{"compound": "Bi2Si2O7", "space_group": "C2/m, monoclinic", "system": "interstitial O (O_i)", "method": "r²SCAN with HSE06 band edges", "unpaired electron number in the q = +1 state": 1, "unpaired electron number in the q = 0 state": 0.00, "unpaired electron number in the q = -1 state": 1, "unpaired electron number in the q = -2 state": 0.00}
{"compound": "wurtzite GaAs", "system": "Ga on the As site (GaAs)", "method": "r²SCAN with HSE06 band edges", "unpaired electron number in the q = -1 state": 1, "unpaired electron number in the q = -2 state": 0.00}
{"compound": "PdSeO3", "space_group": "C2/m, monoclinic", "system": "Pd vacancy (VPd)", "method": "r²SCAN+rVV10 with HSE06 band edges", "unpaired electron number in the q = 0 state": 0.00, "unpaired electron number in the q = -1 state": 1, "unpaired electron number in the q = -2 state": 0.00}
{"compound": "WO(P2O7)", "space_group": "C2/m, monoclinic", "system": "Cl atom occupying an O lattice site (ClO), atomic position 4i: 0.01, 0, 0.76", "method": "r²SCAN+rVV10 with HSE06 band edges", "remark": "further charges may be stable", "unpaired electron number in the q = +1 state": 0.00, "unpaired electron number in the q = 0 state": 1}
{"compound": "Li4SeO5", "space_group": "C2/c, monoclinic", "system": "Mg atom occupying a Li lattice site (MgLi), 8f site at (0.2, 0.34, 0.15)", "method": "r²SCAN with HSE06 band edges", "unpaired electron number in the q = +1 state": 0.00, "unpaired electron number in the q = 0 state": 1, "unpaired electron number in the q = -1 state": 0.00}
{"compound": "Re6Se7I4", "space_group": "R3c", "system": "Re vacancy, site 18b at 0.16 0.02 0.57", "method": "r²SCAN+rVV10 with HSE06 band edges", "remark": "further charges may be stable", "unpaired electron number in the q = +1 state": 0.00, "unpaired electron number in the q = 0 state": 1, "unpaired electron number in the q = -1 state": 0.00, "unpaired electron number in the q = -2 state": 1, "unpaired electron number in the q = -3 state": 0.00}
{"compound": "10H-ZnS", "space_group": "P6_3mc, hexagonal", "system": "In atom occupying a Zn lattice site (InZn), 2b site (1/3, 2/3, 0.1)", "method": "r²SCAN with HSE06 band edges", "remark": "further charges may be stable", "unpaired electron number in the q = +1 state": 0.00, "unpaired electron number in the q = 0 state": 1}
{"compound": "Ba3In2P4", "space_group": "C2/c, monoclinic", "system": "Sn atom occupying an In lattice site (SnIn)", "method": "r²SCAN+rVV10 with HSE06 band edges", "unpaired electron number in the q = +1 state": 0.00, "unpaired electron number in the q = 0 state": 1, "unpaired electron number in the q = -1 state": 0.00, "unpaired electron number in the q = -2 state": 1}